MnCoNiGe (space group F-43m)
functional: GGA-PBEsol
unit cell volume (16 atoms): 184.3 Å³

CsRe(PO₄)₂ (space group P3̄, No. 147)
functional: r²SCAN
unit cell volume: 190.0 Å³
number of atoms in the cell: 12

HgZrF₆ (space group R3̄, No. 148)
functional: PET-MAD-S 1.6 (machine-learned potential)
remark: doubtful: it relaxed to a cell whose proportions differ from the given one's by over 8%
unit cell volume (hexagonal axes, Z = 3): 399.3 Å³
volume per atom: 16.64 Å³

AgNa2YCl6 (space group R3)
functional: LDA
unit cell volume (hexagonal axes, Z = 3): 703.9 Å³

RuRhAs₂ (space group Pmn2₁, No. 31)
functional: r²SCAN
unit cell volume: 123.3 Å³
number of formula units Z: 2
volume per atom: 15.41 Å³

Y2PdTe2 (space group P-4m2)
functional: r2SCAN+rVV10
unit cell volume: 128.5 Å³
number of atoms in the cell: 5

Sr₃Zn₆SbAs₅ (space group P31m, No. 157)
functional: GGA-PBEsol
unit cell volume: 339.0 Å³
number of formula units Z: 1

Pt₄Cu₃Sb (space group R3̄m, No. 166)
functional: r²SCAN
unit cell volume (hexagonal axes, Z = 3): 355.2 Å³
volume per atom: 14.80 Å³

NaO (space group Cmce)
functional: GGA-PBEsol
unit cell volume: 206.5 Å³
number of atoms in the cell: 16
volume per atom: 12.91 Å³

Ga₃AlN₃As (space group P3m1, No. 156)
functional: AM05
unit cell volume (8 atoms): 107.6 Å³

Pd5As (space group C2/m)
functional: r²SCAN
unit cell volume (24 atoms): 362.6 Å³

KTlGe (space group P42/mmc)
functional: r2SCAN+rVV10
unit cell volume (6 atoms): 197.0 Å³

Rb₂Mg₂PAs (space group P4mm, No. 99)
functional: LAK
unit cell volume: 166.2 Å³
number of formula units Z: 1

monoclinic AlNbO₄
functional: GGA-PBEsol
unit cell volume (24 atoms): 282.6 Å³
volume per atom: 11.77 Å³

MnPtBr₆ (space group R3̄, No. 148)
functional: HISS
unit cell volume (hexagonal axes, Z = 3): 634.3 Å³
volume per atom: 26.43 Å³

Cu2SnGaP4 (space group I-4)
functional: MACE-MPA-0 (machine-learned potential)
unit cell volume: 331.0 Å³
number of formula units Z: 2

NbCu₂Al (space group Fm3̄m, No. 225)
functional: GGA-PBEsol
unit cell volume: 220.5 Å³
number of atoms in the cell: 16

Ba₂Sc₂O₅ (space group Pbam, No. 55)
functional: PBE0
unit cell volume (18 atoms): 280.4 Å³

Mo₂Fe₃Si (space group P6₃/mmc, No. 194)
functional: OFR2
unit cell volume: 146.3 Å³
number of formula units Z: 2

Al₄NP₂Sb (space group P4̄m2, No. 115)
functional: HSE03
unit cell volume (8 atoms): 152.3 Å³

Li₂ThTe₃ (space group C2/m, No. 12)
functional: HSEsol
unit cell volume (Z = 4): 683.0 Å³
volume per atom: 28.46 Å³

NaSn₂As₃ (space group Cmc2₁, No. 36)
functional: r2SCAN+rVV10
unit cell volume: 690.2 Å³
number of formula units Z: 4

NaCl-type LiH
functional: rVV10
unit cell volume (Z = 4): 64.00 Å³

NBrCl (space group P1̄, No. 2)
functional: r2SCAN+D3(BJ)
unit cell volume: 163.0 Å³
number of atoms in the cell: 6
volume per atom: 27.17 Å³